Simulation summary

hybrid DFT (HSE06) run on Ag4RhSc5 [P4/mmm], (101) face, thickness t = 6.5 Å finished: calculated VBM–CBM gap = 0.00 eV
r2SCAN+D3(BJ) run on ordered MoReS3.5Se0.5 [P3m1] finished: cell volume per atom = 18.0 A^3/atom
r2SCAN+rVV10 run on a-Ge18.7Ta9.8Zr1.6Te1.6O68.3 (remark: a learned potential made the glass) finished: ⟨Z*⟩ of Ge = 3.68 e, ⟨Z*⟩ of O = -2.03 e, ⟨Z*⟩ of Ta = 5.68 e, ⟨Z*⟩ of Te = 3.91 e, ⟨Z*⟩ of Zr = 5.11 e
r2SCAN+rVV10 run on In4SrSe7 [Pmn2_1] finished: a-axis electron effective mass = 0.18 m₀, b-axis electron effective mass = 0.22 m₀, electron mass parallel to the c-axis = 0.24 m₀
r2SCAN with HSE06 band edges run on Bi2MgO4 [C2/m], Mg on Bi's site, in the growth that favours it most finished: E_form at the VBM (q = +1) = 2.06 eV, E_form at the VBM (q = 0) = 2.14 eV, E_form at the VBM (q = -1) = 2.89 eV
DFT (r2SCAN) run on Pt2FeTi [P4/mmm] finished: μ_Ti = -0.78 Bohr magnetons, μ_Fe = 2.86 Bohr magnetons, μ_Pt = 0.13 Bohr magnetons
MACE-MPA-0+D3(BJ) (machine-learned potential) run on LiNaSeO4 [F-43m] finished: min. optical phonon freq. at Γ (imag. as negative) = -173.7 cm-1
DFT (r2SCAN) run on MgCo2Sn4 [R-3m] finished: average interband ε₂ between 800 and 2500 nm = 30
DFT (r2SCAN) run on Cu5Ba2F14 [C2/c] finished: net spin moment = 0.00 μ_B/atom
r2SCAN with HSE06 band edges run on Os2Mg4LiH13 [P6_3/mmc], Os_i defect (remark: further charges may be stable) finished: unpaired-electron count n_unp at a net charge of -4 = 0.00
DFT (r2SCAN) run on Hg4As2O7 [Pnma] finished: shortest As–O bond length = 1.66 angstrom, shortest Hg–O bond length = 2.13 angstrom
the study of a defect (r2SCAN, against HSE06's band edges) run on monoclinic gallium oxide, Au_Ga defect finished: defect formation energy at mid-gap under the most favorable growth conditions = 3.09 eV
r2SCAN+rVV10 run on NpGaRb2Cl6 [P-1] finished: hole effective mass along a direction 13° from [101] = 4.0 m₀, hole effective mass along a direction 8° from [10−1] = 21 m₀, hole effective mass at 10° from the normal to the ac plane = 26 m₀
r2SCAN+rVV10 run on ordered Sr0.25Ca0.75Se [P4/mmm], T/K = 600 finished: wavenumber below which vibrational modes carry 50% of the heat current = 67 cm-1, wavenumber below which vibrational modes carry 90% of the heat current = 123 cm-1
DFT (r2SCAN) run on Al2Rb2Sb2O7 [P-3m1], T/K = 600 finished: median mean free path of heat carriers = 8.9 nm, median group speed of heat-conducting phonon modes = 2.4 km s⁻¹, median τph (heat carriers) = 3.7 ps
DFT (r2SCAN) run on HoNiBi [F-43m], at 600 K finished: cubic-to-harmonic force ratio in percent at classical thermal displacements = 21, percentage of the inverse lifetime of heat-carrying phonons due to four-phonon collisions = 12, off-diagonal contribution to lattice thermal conductivity in percent = 2